According to DFT-r2SCAN, AlCdCuS3 in Cm (remark: signs depend on the cell's orientation) has a bare electronic contribution to r11 of -1.40 pm/V, a bare electronic contribution to r33 of 1.97 pm/V, a bare electronic contribution to r23 of 2.48 pm/V, a bare electronic contribution to r42 of 2.35 pm/V, a bare electronic contribution to r31 of 0.02 pm/V and a bare electronic contribution to r13 of -1.17 pm/V.

At the DFT-r2SCAN level, chalcopyrite NaPN2 (remark: signs depend on the cell's orientation) shows a bare electronic contribution to r41 of -1.09 pm/V and a bare electronic contribution to r63 of -1.07 pm/V.